crystal	symmetry	case	theory	remark	result
sodium barium phosphide NaBaP	P6̄2m, no. 189	mobile holes (h⁺)	r2SCAN + SOC	-	highest power factor over relaxation time (300 K) 4.1 ×10¹⁰ W/(m K² s); highest power factor over relaxation time (600 K) 17 ×10¹⁰ W/(m K² s); highest power factor over relaxation time (900 K) 32 ×10¹⁰ W/(m K² s)
Sr2Ta2O7	Cmc21	electrons	HSE06 + SOC	-	highest power factor over relaxation time (300 K) 4.5 ×10¹⁰ W/(m K² s); highest power factor over relaxation time (600 K) 9.7 ×10¹⁰ W/(m K² s); highest power factor over relaxation time (900 K) 18 ×10¹⁰ W/(m K² s)
La₃ONSe₂	C2/m, no. 12	conduction-band electrons	HSE06 + SOC	-	highest power factor over relaxation time (with a coefficient of at least 100 microvolt per K, 300 K) 5.3 ×10¹⁰ W/(m K² s)
barium hafnium zirconium sulfide Ba₂HfZrS₆	Fm3̄m, no. 225	conduction-band electrons	r2SCAN + SOC	The undoped crystal's own electrons and holes change the coefficient by 10 μV/K or more up to 10¹⁸ per cm³ at 900 K, and the second set's often at heavier doping and lower temperature too. Those values hang on the gap, and on giving electrons and holes the same relaxation time. r2SCAN usually makes a gap too narrow. HSE06 gives these bands a gap of 1.25 eV	highest power factor over relaxation time (300 K) 15 ×10¹⁰ W/(m K² s); highest power factor over relaxation time (600 K) 45 ×10¹⁰ W/(m K² s); highest power factor over relaxation time (900 K) 74 ×10¹⁰ W/(m K² s)
MgSnF6	R-3	holes	r2SCAN + SOC	The holes are so heavy that they may hop rather than move in bands, which the calculation assumes	highest power factor over relaxation time (300 K) 17 ×10¹⁰ W/(m K² s); highest power factor over relaxation time (600 K) 18 ×10¹⁰ W/(m K² s); highest power factor over relaxation time (900 K) 16 ×10¹⁰ W/(m K² s)
In₂O(AsO₄)	P1̄, no. 2	mobile holes (h⁺)	r2SCAN + SOC	-	highest power factor over relaxation time (300 K) 13 ×10¹⁰ W/(m K² s); highest power factor over relaxation time (600 K) 22 ×10¹⁰ W/(m K² s); highest power factor over relaxation time (900 K) 25 ×10¹⁰ W/(m K² s)